formula	space group	functional	volume of the unit cell [Å³]	number of formula units Z
In3 N4 Sc1	P4̄3m, cubic	SG4	121.1	1